Calculations on Eu3TcO6 (R-3, No. 148) with DFT-r2SCAN yield a saturation magnetization of 1.72 T and a Fermi-level spin polarization of 100 %.
With DFT-r2SCAN, we obtain for NbAl3 on AlGaAs2(110) an interfacial energy per unit area (γ_int) of 1.32 J m⁻².
With DFT-r2SCAN, we obtain for a neutral v_Bi center in SrBi2Te4 (Pnma, No. 62) a change in total cell magnetization due to one vacancy of 0.00 μB.
With DFT-r2SCAN, we obtain for ScPd6Au2 (P42/mnm, No. 136) a DOS(EF) of 0.46 per eV per atom.